Crystal  Method  Remark  Valence offset (film less substrate) [eV]  Conduction offset (film less substrate) [eV]
In5Cl9(01-12)/tin selenide (100) [Pnma] stack  r²SCAN+rVV10 with HSE06 band edges  -  -2.72  -0.0172
F-43m AlP(110) on I-42d ZnGeAs2(110)  HSE06  not checked against measurements  -1.24  -0.03
AgScO2(11-20)/tetragonal hafnium oxide (101) stack  r²SCAN+rVV10 with HSE06 band edges  -  1.94  -0.842
magnesium sulfide (100)/BST50(110) [perovskite (100)] stack  r²SCAN+rVV10 with HSE06 band edges  -  1.58  2.11